Task: estimate the DFT-r2SCAN result for CuZn2AlS4 [No. 121].
Answer: effective mass of conduction electrons within the a–b plane 0.23 m_0 and electron effective mass m_e* along the c direction 0.23 m_0

Q: What does r2SCAN+rVV10 give for C6H16Cl2CuN8O2S2 [No. 14]?
A: The electron effective mass m_e* at 5° to [101] is 48 m_0.